At the r2SCAN level, cubic VCrAl2 [Fm-3m, No. 225] shows a volume of the unit cell (Z = 4) of 234.2 Å³.
According to r2SCAN, TaMoAsP [Imm2] has a unit cell volume (Z = 2) of 127.1 Å³.